Computed values

| Compound | Symmetry | Case | Theory | Remark | Result |
|---|---|---|---|---|---|
| Ag₂CaGeS₄ | I222 | - | r2SCAN shifted to the HSE06 gap | - | calculated optical absorption onset relative to Eg 1.45 eV; direct absorption edge (α = 10 μm⁻¹) 3.42 eV; α at 589 nm (direct transitions only) 0.21 per μm; ideal solar cell efficiency for a 0.5 μm thick absorber with direct absorption only 6.6 % |
| HfPt5Si | P4/mmm | - | r2SCAN meta-GGA | - | average imaginary part of the interband relative permittivity (800–2500 nm) 15 |
| ZnP₄O₁₁ (zinc ultraphosphate) | P1̄ | (010) surface plane, terminated by half a plane of O over O, half a plane of O and P₂O₂ | r2SCAN meta-GGA | - | surface energy per unit area 0.55 J m⁻² |
| Mg3La4Zn | P4/mmm | neutral La vacancy (8-fold site), 32-atom cell, from the pure elements | r2SCAN+D3(BJ)+SOC | doubtful: it includes the strain energy of another functional's geometry | defect formation enthalpy ΔHf 1.98 eV |
| C₂₀H₂₂CdN₈O₆ | P1̄ | - | r2SCAN+rVV10 | - | formation energy per atom -0.14 eV per atom |
| AuH₅Li₂ | I4mm | - | PBEsol+D3 | - | mean atomic volume 8.7 Å³/atom |
| CrMo₅Ta₆ | Immm | (010) in-plane biaxial strain of +1.5% | HSE12 | - | D(E) averaged from about 0.4 eV below to about 0.4 eV above EF 0.649 states/eV per atom |
| Mg₂Pd₅ | C2/c | - | r2SCAN meta-GGA | - | elastic stiffness constant C46 -15.4 GPa |
| Al₂SeSn (102) | I4̄2d | - | r2SCAN meta-GGA | - | surface energy per unit area 0.62 J m⁻² |
| CaTe₂ | Pa3̄ | - | r2SCAN+rVV10 | - | E_above_hull 86 meV per atom; cohesive energy Ec 3.61 eV per atom; volumetric mass density 4.61 g/cc; formation energy with SOC -1.192 eV per atom |
| InLiMo₃O₈ | P3m1 | 300 K | r2SCAN+U | - | 50% thermal conductivity accumulation frequency 84 cm⁻¹; 90% thermal conductivity accumulation frequency 164 cm⁻¹ |
| C₆H₁₅NO₄ | C2 | - | r2SCAN+rVV10 | elastically unstable | elastic stiffness constant C11 36.4 GPa; elastic stiffness constant C12 16.0 GPa; elastic stiffness constant C13 8.9 GPa; elastic stiffness constant C22 34.1 GPa; elastic stiffness constant C23 9.6 GPa; elastic stiffness constant C33 22.4 GPa |
| H₆OsTh | R3̄m | - | r2SCAN meta-GGA | - | electron effective mass m* 1.00 m₀ |
| ScZr₂ | P6/mmm | - | r2SCAN meta-GGA | - | Sc 3d electron count per atom (filled states) 1.7; barycentre of the filled part of the Sc 3d band referenced to the Fermi energy -0.99 eV; Zr 4d electron count per atom (filled states) 3.3; barycentre of the filled part of the Zr 4d band referenced to the Fermi energy -1.04 eV |
| Br₇GaSe | Pc | - | r2SCAN+rVV10 | - | nearest-neighbour Ga–Br distance 2.33 angstrom; nearest-neighbour Se–Br distance 2.34 angstrom |
| Co3Ni5Al4 | P3m1 | - | r2SCAN meta-GGA | doubtful | net magnetic moment μ 0.42 μB/atom |
| B₂Mn₃Nb | P6/mmm | - | r2SCAN meta-GGA | - | L* value 77; CIELAB red-green coordinate a* 4; CIELAB b* 1; CIELAB chroma C* 4 |
| Ti6PtGa | Pm-3 | - | the RPA on formation and cohesion (on r2SCAN's orbitals) | from hcp Ti | formation energy in the random phase approximation -0.46 eV per atom |
| AmCs₂F₆Na | Fm3̄m | - | HSE06 hybrid DFT | - | calculated direct gap Eg^dir 3.65 eV |
| GaLuSe₂ | R3̄m | - | r2SCAN+rVV10 | - | formation energy per atom -1.34 eV per atom |
| In₃PmTe₆Y₂ | C2/m | - | r2SCAN+rVV10 | - | formation energy per atom -1.15 eV per atom |
| Ag₃GaIn₄Sr₂ | P4̄m2 | - | r2SCAN meta-GGA | - | volumetric mass density 6.77 g/cc |
| Bi₂Nb₃S₁₂Ta₃ | P321 | temperature: 300 | r2SCAN meta-GGA | - | proportion of heat-carrying phonon scattering due to four-phonon interactions in an r2SCAN BTE calculation at 300 K 6.2 %; Λ50 at 300 K (phonon BTE, r2SCAN) 42.2 nm |
| Cl₅Cs₂FRe | I4mm | - | r2SCAN+rVV10 | - | F 2p electron count per atom (filled states) 5.6; DOS-weighted average of E − E_VBM over occupied F 2p states -4.43 eV |